Simulation summary

Within PBE, CrGeS3 [R-3] is found to have a magnetic moment of 0.00 μB/atom. ordered K0.25Li0.75I [Pm-3m] was studied in PBE, where its calculated Eg equals 3.58 eV.